First-principles data

Task: estimate the r²SCAN result for CuZn₂AlSe₄ (I4̄2m, no. 121).
Answer: powder d 11.4 pm/V, largest d with pump and harmonic polarised alike 15.5 pm/V and Miller ratio 0.061 pm/V

Task: estimate the r²SCAN result for Mg2AsPO7 (Cm).
Answer: powder d 0.32 pm/V, largest d with pump and harmonic polarised alike 0.45 pm/V and Miller ratio 0.055 pm/V

Q: What does r²SCAN give for 3R-molybdenum sulfoselenide?
A: The powder d is 14.0 pm/V, the largest d with pump and harmonic polarised alike is 33.5 pm/V and the Miller ratio is 0.009 pm/V.

Q: What does r²SCAN give for MgZnSeS (P3m1, no. 156)?
A: The powder d is 5.72 pm/V, the largest d with pump and harmonic polarised alike is 8.35 pm/V and the Miller ratio is 0.095 pm/V.

Task: estimate the r²SCAN result for MgHgSeS (R3m, no. 160).
Answer: powder d 45.4 pm/V, largest d with pump and harmonic polarised alike 59.2 pm/V and Miller ratio 0.259 pm/V

Task: estimate the r²SCAN result for Bi₁₄O₁₆(SeO₄)₅ (C2, no. 5).
Answer: powder d 0.99 pm/V, largest d with pump and harmonic polarised alike 1.72 pm/V and Miller ratio 0.017 pm/V

Q: What does r²SCAN give for NaBaBi (P-62m)?
A: The powder d is 32.8 pm/V, the largest d with pump and harmonic polarised alike is 47.5 pm/V and the Miller ratio is 0.053 pm/V.

Task: estimate the r²SCAN result for K₂SmP₂S₇ (C2, no. 5).
Answer: powder d 3.58 pm/V, largest d with pump and harmonic polarised alike 5.75 pm/V and Miller ratio 0.119 pm/V

Q: What does r²SCAN give for Bi₃(Se₂O₅)(SeO₃)₃F (P2₁, no. 4)?
A: The powder d is 1.26 pm/V, the largest d with pump and harmonic polarised alike is 1.63 pm/V and the Miller ratio is 0.052 pm/V.

Task: estimate the r²SCAN result for Cu₆TaVS₈ (P4̄m2, no. 115).
Answer: powder d 4.30 pm/V, largest d with pump and harmonic polarised alike 5.88 pm/V and Miller ratio 0.029 pm/V

Q: What does r²SCAN give for BaV₂O₆ (barium metavanadate) (C222, no. 21)?
A: The powder d is 0.39 pm/V, the largest d with pump and harmonic polarised alike is 0.53 pm/V and the Miller ratio is 0.022 pm/V.

Q: What does r²SCAN give for Ba₅In₄Te₄S₇ (Imm2, no. 44)?
A: The powder d is 5.95 pm/V, the largest d with pump and harmonic polarised alike is 10.4 pm/V and the Miller ratio is 0.051 pm/V.

Task: estimate the r²SCAN result for Be₅Te₃Se₂ (I4̄m2, no. 119).
Answer: powder d 4.50 pm/V, largest d with pump and harmonic polarised alike 6.15 pm/V and Miller ratio 0.028 pm/V

Task: estimate the r²SCAN result for RhSbTe (P2₁3, no. 198).
Answer: powder d 52.3 pm/V, largest d with pump and harmonic polarised alike 71.5 pm/V, refractive index 4.813 and Miller ratio 0.005 pm/V

Task: estimate the r²SCAN result for LaY₁₅O₂₄ (C2, no. 5).
Answer: powder d 0.18 pm/V, largest d with pump and harmonic polarised alike 0.31 pm/V and Miller ratio 0.008 pm/V

Q: What does r²SCAN give for TlSbP2S6 (P21)?
A: The powder d is 21.1 pm/V, the largest d with pump and harmonic polarised alike is 44.9 pm/V and the Miller ratio is 0.119 pm/V.

Q: What does r²SCAN give for Ag2GaAlSe4 (I-4)?
A: The powder d is 22.2 pm/V, the largest d with pump and harmonic polarised alike is 30.3 pm/V and the Miller ratio is 0.110 pm/V.

Task: estimate the r²SCAN result for BaHgSnS4 (Ama2).
Answer: powder d 8.32 pm/V, largest d with pump and harmonic polarised alike 12.1 pm/V and Miller ratio 0.100 pm/V

Task: estimate the r²SCAN result for BeCdSn₂P₄ (I4̄, no. 82).
Answer: powder d 52.0 pm/V, largest d with pump and harmonic polarised alike 71.0 pm/V and Miller ratio 0.064 pm/V

Q: What does r²SCAN give for Na₂(H₂SeO₃)(SeO₄)·H₂O (Cmc2₁, no. 36)?
A: The powder d is 0.86 pm/V, the largest d with pump and harmonic polarised alike is 0.99 pm/V and the Miller ratio is 0.223 pm/V.

Q: What does r²SCAN give for LaYCu2O2Te2 (P4mm)?
A: The powder d is 5.75 pm/V, the largest d with pump and harmonic polarised alike is 6.25 pm/V and the Miller ratio is 0.016 pm/V.

Q: What does r²SCAN give for BaPdTeO₆ (P312, no. 149)?
A: The powder d is 7.54 pm/V, the largest d with pump and harmonic polarised alike is 10.9 pm/V and the Miller ratio is 0.189 pm/V.

Q: What does r²SCAN give for Na(C₂H₅O₂N)(NO₃) (glycine sodium nitrate) (Cc, no. 9)?
A: The powder d is 0.45 pm/V, the largest d with pump and harmonic polarised alike is 0.92 pm/V and the Miller ratio is 0.221 pm/V.